{"compound": "Nb5Ga3", "space_group": "No. 140", "method": "r2SCAN", "average interband ε₂ between 800 and 2500 nm": 40}
{"compound": "LaNiPN", "space_group": "No. 129", "method": "r2SCAN", "average interband ε₂ between 800 and 2500 nm": 9.1}
{"compound": "V2Ru3Ir", "space_group": "No. 10", "method": "r2SCAN", "average interband ε₂ between 800 and 2500 nm": 61}
{"compound": "Cu3GaS4", "space_group": "No. 121", "method": "r2SCAN", "average interband ε₂ between 800 and 2500 nm": 8.9}
{"compound": "Rh3PtGe4", "space_group": "No. 6", "method": "r2SCAN", "average interband ε₂ between 800 and 2500 nm": 12}
{"compound": "CaIn5O8", "space_group": "No. 216", "method": "r2SCAN", "average interband ε₂ between 800 and 2500 nm": 1.1}
{"compound": "Zr4RhPt", "space_group": "I422", "method": "r2SCAN", "average interband ε₂ between 800 and 2500 nm": 51}
{"compound": "Zr2TaIr3", "space_group": "No. 71", "method": "r2SCAN", "average interband ε₂ between 800 and 2500 nm": 25}